Simulation summary

Sc3RhIr2 in P-3m1 / r2SCAN / number of 3d electrons per scandium atom in filled states: 1.8 / mean energy of the filled scandium 3d states measured from the Fermi level: -2.93 eV / number of 4d electrons per rhodium atom in filled states: 8.4 / mean energy of the filled rhodium 4d states measured from the Fermi level: -2.93 eV / number of 5d electrons per iridium atom in filled states: 8.1 / mean energy of the filled iridium 5d states measured from the Fermi level: -3.11 eV
Zr₄AlSi in I422, tetragonal / r2SCAN / number of 4d electrons per zirconium atom in filled states: 3.1 / mean energy of the filled zirconium 4d states measured from the Fermi level: -1.19 eV / number of 3p electrons per aluminum atom in filled states: 2.4 / mean energy of the filled aluminum 3p states measured from the Fermi level: -2.06 eV / number of 3p electrons per silicon atom in filled states: 3.1 / mean energy of the filled silicon 3p states measured from the Fermi level: -2.61 eV